With LDA, we obtain for TiRuCN (P4/mmm) a magnetic moment of 0.00 μB per atom.